{"compound": "Tl2UZrO6", "space_group": "#225", "method": "r²SCAN shifted to the HSE06 gap", "coefficient of direct absorption for 589 nm light [per μm]": 0.081, "η_max of an ideal 0.5 μm thick solar cell (direct transitions only) [%]": 15.7}
{"compound": "Pa(BH4)3", "space_group": "#226", "method": "r²SCAN shifted to the HSE06 gap", "coefficient of direct absorption for 589 nm light [per μm]": 9.4, "η_max of an ideal 0.5 μm thick solar cell (direct transitions only) [%]": 31.4}
{"compound": "TiPtSi", "space_group": "#216", "method": "r²SCAN shifted to the HSE06 gap", "coefficient of direct absorption for 589 nm light [per μm]": 0.00, "η_max of an ideal 0.5 μm thick solar cell (direct transitions only) [%]": 5.4}
{"compound": "Cs4Mn3InCl12", "space_group": "#229", "method": "r²SCAN+U+rVV10 shifted to the HSE06 gap", "coefficient of direct absorption for 589 nm light [per μm]": 0.00, "η_max of an ideal 0.5 μm thick solar cell (direct transitions only) [%]": 6.3}
{"compound": "Fr2AgAsI6", "space_group": "#225", "method": "r²SCAN shifted to the HSE06 gap with spin–orbit coupling", "coefficient of direct absorption for 589 nm light [per μm]": 25, "η_max of an ideal 0.5 μm thick solar cell (direct transitions only) [%]": 11.1}
{"compound": "NaMgHgSb", "space_group": "#216", "method": "r²SCAN shifted to the HSE06 gap", "coefficient of direct absorption for 589 nm light [per μm]": 110, "η_max of an ideal 0.5 μm thick solar cell (direct transitions only) [%]": 13.4}